half-Heusler NiSbSc; GGA-PBEsol; volume of the conventional unit cell: 220.0 Å³; number of atoms in the cell: 12
Pt3Sn (I4/mmm); GGA-PBE; volume of the conventional unit cell: 672.0 Å³; number of formula units Z: 10
B6MgNb2 (P6/mmm, No. 191); r²SCAN; volume of the conventional unit cell: 84.33 Å³; number of formula units Z: 1; volume per atom: 9.370 Å³
GaMoO2 (P2/m, No. 10); r²SCAN; volume of the conventional unit cell (16 atoms): 195.2 Å³
Na3CuGe4 (Pmmn); GGA-PBE; volume of the conventional unit cell (16 atoms): 381.8 Å³
AuInTe2 (I-42d); rev-vdW-DF2; volume of the conventional unit cell: 551.9 Å³; number of atoms in the cell: 16; volume per atom: 34.50 Å³
PtS2 (P-3m1, No. 164); r2SCAN+rVV10 (remark: doubtful: it relaxed to a cell whose proportions differ from the given one's by over 8%); volume of the conventional unit cell: 56.11 Å³; number of atoms in the cell: 3
C2TaTi (R-3m, No. 166); GGA-PBEsol; volume of the conventional unit cell (hexagonal axes): 125.7 Å³; number of atoms in the cell: 12
LaMgSi (C2/m, No. 12); r²SCAN; volume of the conventional unit cell (Z = 4): 297.5 Å³
Na2S (P42/mnm, No. 136); rev-vdW-DF2; volume of the conventional unit cell: 165.6 Å³; number of atoms in the cell: 6
Ag2Al2CGa (P-3m1, No. 164); r²SCAN; volume of the conventional unit cell: 175.9 Å³; number of atoms in the cell: 12
Si3Sr2 (Cmcm, No. 63); PET-OMat-S (machine-learned potential); volume of the conventional unit cell: 495.9 Å³; number of formula units Z: 4
Ag (Im-3m, No. 229); MEAM (force field); volume of the conventional unit cell (2 atoms): 33.01 Å³
DyCuSn (P63mc); r²SCAN; volume of the conventional unit cell (Z = 2): 127.8 Å³
AuMgZn (P63/mmc, No. 194); r²SCAN; volume of the conventional unit cell (6 atoms): 101.8 Å³; volume per atom: 16.97 Å³
Hg3S2Te3Zn2 (Imm2, No. 44); r²SCAN; volume of the conventional unit cell: 569.8 Å³; number of formula units Z: 2
Cu7MgS6Se2 (P3m1, No. 156); r²SCAN; volume of the conventional unit cell: 296.9 Å³; number of formula units Z: 1; volume per atom: 18.56 Å³
Al2GaInO6 (R3, No. 146); GGA-PBE; volume of the conventional unit cell (hexagonal axes, 30 atoms): 300.3 Å³
AlAsInP (Cm, No. 8); GGA-PBEsol; volume of the conventional unit cell: 192.5 Å³; number of formula units Z: 2
Cs2BaFeI5F (Cm); r2SCAN+U; volume of the conventional unit cell: 835.0 Å³; number of atoms in the cell: 20
GaInN2 (P-4m2, No. 115); GGA-PBE; volume of the conventional unit cell: 55.05 Å³; number of atoms in the cell: 4; volume per atom: 13.76 Å³
AlGaN2 (R-3m); GGA-PBE; volume of the conventional unit cell (hexagonal axes): 108.9 Å³; number of formula units Z: 3
Ag4Mg5 (P63/mcm, No. 193); r²SCAN; volume of the conventional unit cell (18 atoms): 336.8 Å³
Au5Zn3 (P4/mmm, No. 123); r2SCAN+D3(BJ)+SOC; volume of the conventional unit cell: 125.6 Å³; number of atoms in the cell: 8